Calculated properties

## CoNi$_{2}$Al$_{2}$, (001)-cut slab, ca. 7 Å thick, in the ordered crystal's own setting, outermost Ni sites occupied by Pt
PBEsol+DMFT results
Sommerfeld parameter γ: 5.760 mJ/(mol K²)

## tetragonal Heusler Rh$_{2}$CoSb
PBEsol+DMFT results
Sommerfeld parameter γ: 72.72 mJ/(mol K²)

## FePdAs [P4/nmm], on the lattice of FePdP
PBEsol+DMFT results
Sommerfeld parameter γ: 32.52 mJ/(mol K²)

## Co$_{3}$Pd [I4/mmm, tetragonal]
PBEsol+DMFT results
Sommerfeld parameter γ: 145.52 mJ/(mol K²)

## Cu$_{2}$PdCo$_{4}$Ni [P4/mmm, tetragonal]
PBEsol+DMFT results
Sommerfeld parameter γ: 179.44 mJ/(mol K²)

## PdNi2Ga [P4/mmm]
PBEsol+DMFT results
Sommerfeld parameter γ: 25.696 mJ/(mol K²)

## YTi$_{2}$Ge$_{2}$ [I4/mmm, tetragonal]
PBEsol+DMFT results
Sommerfeld parameter γ: 14.365 mJ/(mol K²)

## Ru2Co11NiZn2 [I4/mmm], +2% biaxial strain in the (001) plane
PBEsol+DMFT results
Sommerfeld parameter γ: 215.7 mJ/(mol K²)

## Fe4CoSe8 [C2/m]
PBEsol+DMFT results
Sommerfeld parameter γ: 120.05 mJ/(mol K²)

## Y3RhIn2Al3 [P-62m]
PBEsol+DMFT results
Sommerfeld parameter γ: 9.972 mJ/(mol K²)

## Co2B [I4/mcm]
PBEsol+DMFT results
Sommerfeld parameter γ: 32.61 mJ/(mol K²)
measured: Sommerfeld coefficient = 13.401 mJ/(mol K²)

## Pd2NiIn [P4/mmm], on the lattice of Pd2AuIn
PBEsol+DMFT results
Sommerfeld parameter γ: 111.00 mJ/(mol K²)

## Ti3Pd [Pm-3n]
PBEsol+DMFT results
Sommerfeld parameter γ: 20.744 mJ/(mol K²)

## Co$_{2}$Ti$_{3}$Al$_{3}$ [P4/mmm, tetragonal]
PBEsol+DMFT results
Sommerfeld parameter γ: 14.488 mJ/(mol K²)

## Zr$_{6}$AlCrO$_{2}$ [Amm2, orthorhombic], at p = 2 GPa
PBEsol+DMFT results
Sommerfeld parameter γ: 19.61 mJ/(mol K²)

## trüstedtite (trinickel tetraselenide) (Ni3Se4), biaxially strained by +1.5% in the (001) plane
PBEsol+DMFT results
Sommerfeld parameter γ: 16.177 mJ/(mol K²)

## Ni2AuIn4, (10-11) film, about 7 Å thick (on the ordered crystal's own axes), with Ag for the outermost In
PBEsol+DMFT results
Sommerfeld parameter γ: 11.648 mJ/(mol K²)

## TaCo$_{2}$In [Fm-3m, cubic], (110) facet, 6.4 Å thick film
PBEsol+DMFT results
Sommerfeld parameter γ: 12.808 mJ/(mol K²)

## Hf$_{2}$RhAu$_{3}$ [P4mm, tetragonal]
PBEsol+DMFT results
Sommerfeld parameter γ: 6.774 mJ/(mol K²)

## Pd [R-3m]
PBEsol+DMFT results
Sommerfeld parameter γ: 7.947 mJ/(mol K²)
measured: Pd (Fm-3m): Sommerfeld coefficient = 9.4 mJ/(mol K²)

## HfFeZn2Ag2 [P-4m2], 2 + 2 superlattice
PBEsol+DMFT results
Sommerfeld parameter γ: 29.124 mJ/(mol K²)

## MoRh$_{2}$Co [Cmcm, orthorhombic]
PBEsol+DMFT results
Sommerfeld parameter γ: 13.016 mJ/(mol K²)

## Ru$_{2}$Co$_{3}$Ni [P3m1, trigonal], (11-20) facet, 3.9 Å thick film
PBEsol+DMFT results
Sommerfeld parameter γ: 184.08 mJ/(mol K²)

## Fe$_{3}$CoB$_{2}$ [Fmm2, orthorhombic]
PBEsol+DMFT results
Sommerfeld parameter γ: 83.64 mJ/(mol K²)